First-principles data

| Compound | Symmetry | Functional | Result |
|---|---|---|---|
| BHf₄N₄Sn | I4/m | r²SCAN | conventional cell volume (20 atoms) 248.9 Å³ |
| Hf₃Nb | Pmm2 | GGA-PBEsol | conventional cell volume (Z = 1) 81.87 Å³; volume per atom 20.47 Å³ |